Calculated properties

r2SCAN gives Pt₅Cu₆Ag [Cmmm] a ħω_p of 5.81 eV, an RMS Fermi velocity of 6.04 ×10⁵ m/s, a bulk resistivity × electron mean free path of 9.76 ×10⁻¹⁶ Ω m², a plasma frequency along the direction where it is lowest of 5.37 eV, a maximum plasma frequency of 6.23 eV and an electrical resistivity times electron mean free path (ρ·λ) for transport along the best axis of 8.61 ×10⁻¹⁶ Ω m².

r2SCAN gives ZnAlCr4S8 [F-43m] a ħω_p of 2.30 eV, an RMS Fermi velocity of 3.43 ×10⁵ m/s, a bulk resistivity × electron mean free path of 32.6 ×10⁻¹⁶ Ω m² and a spin polarization of the current of 57 %.

r2SCAN predicts that La₂Cu₄AgGe₃ [P4̄m2] has a ħω_p of 4.11 eV, an RMS Fermi velocity of 6.03 ×10⁵ m/s, a bulk resistivity × electron mean free path of 19.1 ×10⁻¹⁶ Ω m², a plasma frequency along the direction where it is lowest of 3.18 eV, a maximum plasma frequency of 4.50 eV and an electrical resistivity times electron mean free path (ρ·λ) for transport along the best axis of 16.5 ×10⁻¹⁶ Ω m².

r2SCAN gives Ti₂CuZn₅ [I4/mmm] a ħω_p of 5.76 eV, an RMS Fermi velocity of 7.21 ×10⁵ m/s, a bulk resistivity × electron mean free path of 11.4 ×10⁻¹⁶ Ω m², a plasma frequency along the direction where it is lowest of 5.21 eV, a maximum plasma frequency of 6.02 eV and an electrical resistivity times electron mean free path (ρ·λ) for transport along the best axis of 10.6 ×10⁻¹⁶ Ω m².

r2SCAN predicts that MnRh₄Al₅ [P4/mmm] has a ħω_p of 3.91 eV, an RMS Fermi velocity of 5.57 ×10⁵ m/s, a bulk resistivity × electron mean free path of 20.5 ×10⁻¹⁶ Ω m², a plasma frequency along the direction where it is lowest of 3.67 eV, a maximum plasma frequency of 4.02 eV and an electrical resistivity times electron mean free path (ρ·λ) for transport along the best axis of 18.8 ×10⁻¹⁶ Ω m².

r2SCAN predicts that MnPd₂Au₂ [C2/m] has a ħω_p of 3.90 eV, an RMS Fermi velocity of 5.38 ×10⁵ m/s, a bulk resistivity × electron mean free path of 18.5 ×10⁻¹⁶ Ω m², a plasma frequency along the direction where it is lowest of 3.45 eV, a maximum plasma frequency of 4.16 eV and an electrical resistivity times electron mean free path (ρ·λ) for transport along the best axis of 16.8 ×10⁻¹⁶ Ω m².

r2SCAN predicts that YAu₅ [F4̄3m] has a ħω_p of 3.68 eV, an RMS Fermi velocity of 4.71 ×10⁵ m/s and a bulk resistivity × electron mean free path of 19.3 ×10⁻¹⁶ Ω m².

r2SCAN predicts that Zn₃Ga₃Al [R3̄] has a ħω_p of 9.31 eV, an RMS Fermi velocity of 12.9 ×10⁵ m/s, a bulk resistivity × electron mean free path of 7.76 ×10⁻¹⁶ Ω m², a plasma frequency along the direction where it is lowest of 8.56 eV, a maximum plasma frequency of 9.66 eV and an electrical resistivity times electron mean free path (ρ·λ) for transport along the best axis of 7.35 ×10⁻¹⁶ Ω m².

r2SCAN predicts that Ba₅Au₂Ga₂ [Cmce] has a ħω_p of 1.52 eV, an RMS Fermi velocity of 2.01 ×10⁵ m/s, a bulk resistivity × electron mean free path of 46.6 ×10⁻¹⁶ Ω m², a plasma frequency along the direction where it is lowest of 1.43 eV, a maximum plasma frequency of 1.59 eV and an electrical resistivity times electron mean free path (ρ·λ) for transport along the best axis of 43.5 ×10⁻¹⁶ Ω m².

r2SCAN gives Sc₃P [Cmcm] a ħω_p of 1.72 eV, an RMS Fermi velocity of 1.79 ×10⁵ m/s, a bulk resistivity × electron mean free path of 32.7 ×10⁻¹⁶ Ω m², a plasma frequency along the direction where it is lowest of 0.90 eV, a maximum plasma frequency of 2.52 eV and an electrical resistivity times electron mean free path (ρ·λ) for transport along the best axis of 16.6 ×10⁻¹⁶ Ω m².

r2SCAN predicts that VGeAs [P4/nmm] has a ħω_p of 1.82 eV, an RMS Fermi velocity of 2.68 ×10⁵ m/s, a bulk resistivity × electron mean free path of 45.7 ×10⁻¹⁶ Ω m², a plasma frequency along the direction where it is lowest of 1.72 eV, a maximum plasma frequency of 1.87 eV and an electrical resistivity times electron mean free path (ρ·λ) for transport along the best axis of 41.4 ×10⁻¹⁶ Ω m².

r2SCAN gives Co5Rh [Amm2] a ħω_p of 5.71 eV, an RMS Fermi velocity of 4.35 ×10⁵ m/s, a bulk resistivity × electron mean free path of 8.34 ×10⁻¹⁶ Ω m², a plasma frequency along the direction where it is lowest of 5.41 eV, a maximum plasma frequency of 6.16 eV and an electrical resistivity times electron mean free path (ρ·λ) for transport along the best axis of 6.93 ×10⁻¹⁶ Ω m².

r2SCAN gives LuPt₂Si [Pnma] a ħω_p of 3.14 eV, an RMS Fermi velocity of 4.30 ×10⁵ m/s, a bulk resistivity × electron mean free path of 22.5 ×10⁻¹⁶ Ω m², a plasma frequency along the direction where it is lowest of 2.49 eV, a maximum plasma frequency of 3.45 eV and an electrical resistivity times electron mean free path (ρ·λ) for transport along the best axis of 18.6 ×10⁻¹⁶ Ω m².

r2SCAN predicts that Ca₄ScTa₃N₈ [R3̄m] has a ħω_p of 4.25 eV, an RMS Fermi velocity of 6.79 ×10⁵ m/s, a bulk resistivity × electron mean free path of 18.8 ×10⁻¹⁶ Ω m², a plasma frequency along the direction where it is lowest of 3.84 eV, a maximum plasma frequency of 4.45 eV and an electrical resistivity times electron mean free path (ρ·λ) for transport along the best axis of 17.8 ×10⁻¹⁶ Ω m².

r2SCAN predicts that NiIr₄ [R3̄m] has a ħω_p of 8.05 eV, an RMS Fermi velocity of 5.85 ×10⁵ m/s, a bulk resistivity × electron mean free path of 4.86 ×10⁻¹⁶ Ω m², a plasma frequency along the direction where it is lowest of 7.08 eV, a maximum plasma frequency of 8.49 eV and an electrical resistivity times electron mean free path (ρ·λ) for transport along the best axis of 4.47 ×10⁻¹⁶ Ω m².

r2SCAN gives YMg₃Au₂ [Pmc2₁] a ħω_p of 4.14 eV, an RMS Fermi velocity of 5.53 ×10⁵ m/s, a bulk resistivity × electron mean free path of 17.1 ×10⁻¹⁶ Ω m², a plasma frequency along the direction where it is lowest of 3.41 eV, a maximum plasma frequency of 4.84 eV and an electrical resistivity times electron mean free path (ρ·λ) for transport along the best axis of 12.6 ×10⁻¹⁶ Ω m².

r2SCAN+rVV10 gives BaSrMgRh [R3m] a ħω_p of 2.70 eV, an RMS Fermi velocity of 3.95 ×10⁵ m/s, a bulk resistivity × electron mean free path of 29.0 ×10⁻¹⁶ Ω m², a plasma frequency along the direction where it is lowest of 2.69 eV, a maximum plasma frequency of 2.73 eV and an electrical resistivity times electron mean free path (ρ·λ) for transport along the best axis of 27.7 ×10⁻¹⁶ Ω m².

r2SCAN predicts that Ta₃VMo [C2/m] has a ħω_p of 3.55 eV, an RMS Fermi velocity of 3.18 ×10⁵ m/s, a bulk resistivity × electron mean free path of 13.8 ×10⁻¹⁶ Ω m², a plasma frequency along the direction where it is lowest of 3.25 eV, a maximum plasma frequency of 4.06 eV and an electrical resistivity times electron mean free path (ρ·λ) for transport along the best axis of 10.9 ×10⁻¹⁶ Ω m².

r2SCAN predicts that SrZnGa₂ [Pnma] has a ħω_p of 3.00 eV, an RMS Fermi velocity of 4.55 ×10⁵ m/s, a bulk resistivity × electron mean free path of 26.0 ×10⁻¹⁶ Ω m², a plasma frequency along the direction where it is lowest of 2.03 eV, a maximum plasma frequency of 4.09 eV and an electrical resistivity times electron mean free path (ρ·λ) for transport along the best axis of 14.3 ×10⁻¹⁶ Ω m².

r2SCAN gives ZrGa₂ [I4₁/amd] a ħω_p of 3.93 eV, an RMS Fermi velocity of 5.50 ×10⁵ m/s, a bulk resistivity × electron mean free path of 18.7 ×10⁻¹⁶ Ω m², a plasma frequency along the direction where it is lowest of 3.44 eV, a maximum plasma frequency of 4.15 eV and an electrical resistivity times electron mean free path (ρ·λ) for transport along the best axis of 16.3 ×10⁻¹⁶ Ω m².

r2SCAN gives La₃Au₂In₉ [Immm] a ħω_p of 3.45 eV, an RMS Fermi velocity of 5.96 ×10⁵ m/s, a bulk resistivity × electron mean free path of 26.5 ×10⁻¹⁶ Ω m², a plasma frequency along the direction where it is lowest of 2.83 eV, a maximum plasma frequency of 3.78 eV and an electrical resistivity times electron mean free path (ρ·λ) for transport along the best axis of 23.3 ×10⁻¹⁶ Ω m².

r2SCAN gives osmium monosilicide [Pm3̄m] a ħω_p of 6.18 eV, an RMS Fermi velocity of 11.8 ×10⁵ m/s and a bulk resistivity × electron mean free path of 16.3 ×10⁻¹⁶ Ω m².

r2SCAN gives LaAgAl₂ [Cmcm] a ħω_p of 4.35 eV, an RMS Fermi velocity of 5.26 ×10⁵ m/s, a bulk resistivity × electron mean free path of 14.2 ×10⁻¹⁶ Ω m², a plasma frequency along the direction where it is lowest of 3.40 eV, a maximum plasma frequency of 5.05 eV and an electrical resistivity times electron mean free path (ρ·λ) for transport along the best axis of 10.6 ×10⁻¹⁶ Ω m².

r2SCAN gives Mg6Ag5Bi [Immm] a ħω_p of 5.49 eV, an RMS Fermi velocity of 8.90 ×10⁵ m/s, a bulk resistivity × electron mean free path of 15.2 ×10⁻¹⁶ Ω m², a plasma frequency along the direction where it is lowest of 5.03 eV, a maximum plasma frequency of 6.21 eV and an electrical resistivity times electron mean free path (ρ·λ) for transport along the best axis of 12.1 ×10⁻¹⁶ Ω m².

r2SCAN+rVV10 gives Sr₂BiAs₂ [P4/mbm] a ħω_p of 2.90 eV, an RMS Fermi velocity of 3.94 ×10⁵ m/s, a bulk resistivity × electron mean free path of 30.1 ×10⁻¹⁶ Ω m², a plasma frequency along the direction where it is lowest of 2.23 eV, a maximum plasma frequency of 3.90 eV and an electrical resistivity times electron mean free path (ρ·λ) for transport along the best axis of 22.8 ×10⁻¹⁶ Ω m².

r2SCAN predicts that CaPdAgAu [I4̄m2] has a ħω_p of 5.51 eV, an RMS Fermi velocity of 9.35 ×10⁵ m/s, a bulk resistivity × electron mean free path of 15.4 ×10⁻¹⁶ Ω m², a plasma frequency along the direction where it is lowest of 5.40 eV, a maximum plasma frequency of 5.74 eV and an electrical resistivity times electron mean free path (ρ·λ) for transport along the best axis of 13.4 ×10⁻¹⁶ Ω m².

r2SCAN predicts that TiCuAl [Cmcm] has a ħω_p of 3.79 eV, an RMS Fermi velocity of 4.09 ×10⁵ m/s, a bulk resistivity × electron mean free path of 15.0 ×10⁻¹⁶ Ω m², a plasma frequency along the direction where it is lowest of 2.98 eV, a maximum plasma frequency of 4.49 eV and an electrical resistivity times electron mean free path (ρ·λ) for transport along the best axis of 11.5 ×10⁻¹⁶ Ω m².

r2SCAN gives Sr2PdPt3Ge4 [P-4m2] a ħω_p of 4.62 eV, an RMS Fermi velocity of 6.11 ×10⁵ m/s, a bulk resistivity × electron mean free path of 14.4 ×10⁻¹⁶ Ω m², a plasma frequency along the direction where it is lowest of 2.82 eV, a maximum plasma frequency of 5.29 eV and an electrical resistivity times electron mean free path (ρ·λ) for transport along the best axis of 10.7 ×10⁻¹⁶ Ω m².

r2SCAN+rVV10 gives Ba₂RuIrGe₂ [P4̄m2] a ħω_p of 2.66 eV, an RMS Fermi velocity of 3.56 ×10⁵ m/s, a bulk resistivity × electron mean free path of 25.3 ×10⁻¹⁶ Ω m², a plasma frequency along the direction where it is lowest of 2.52 eV, a maximum plasma frequency of 2.73 eV and an electrical resistivity times electron mean free path (ρ·λ) for transport along the best axis of 24.4 ×10⁻¹⁶ Ω m².

r2SCAN gives Fe4Al3 [I4/mmm] a ħω_p of 3.06 eV, an RMS Fermi velocity of 3.64 ×10⁵ m/s, a bulk resistivity × electron mean free path of 22.2 ×10⁻¹⁶ Ω m², a plasma frequency along the direction where it is lowest of 2.21 eV, a maximum plasma frequency of 3.41 eV and an electrical resistivity times electron mean free path (ρ·λ) for transport along the best axis of 18.6 ×10⁻¹⁶ Ω m².

r2SCAN predicts that La₂FeCo₂ [Immm] has a ħω_p of 2.60 eV, an RMS Fermi velocity of 2.58 ×10⁵ m/s, a bulk resistivity × electron mean free path of 20.1 ×10⁻¹⁶ Ω m², a plasma frequency along the direction where it is lowest of 2.17 eV, a maximum plasma frequency of 3.16 eV and an electrical resistivity times electron mean free path (ρ·λ) for transport along the best axis of 13.7 ×10⁻¹⁶ Ω m².

r2SCAN gives TiWP [P6̄2m] a ħω_p of 2.52 eV, an RMS Fermi velocity of 3.39 ×10⁵ m/s, a bulk resistivity × electron mean free path of 28.6 ×10⁻¹⁶ Ω m², a plasma frequency along the direction where it is lowest of 2.11 eV, a maximum plasma frequency of 3.17 eV and an electrical resistivity times electron mean free path (ρ·λ) for transport along the best axis of 18.5 ×10⁻¹⁶ Ω m².